Simulation summary

DFT-LDA gives titanium molybdenum nitride (TiMo3N4) (P-3m1) a cell volume V of 76.63 Å³, a number of formula units Z of 1 and a volume per atom of 9.579 Å³. HSE06 hybrid DFT gives RuPtAgAl3 intermetallic (Amm2) a unit cell volume of 177.5 Å³ and a number of formula units Z of 2. r2SCAN meta-GGA predicts that VB3O7 (P1) has a unit cell volume (11 atoms) of 134.3 Å³. HSE06+D3 gives PbFCl-type SrClF a conventional cell volume (Z = 2) of 115.1 Å³.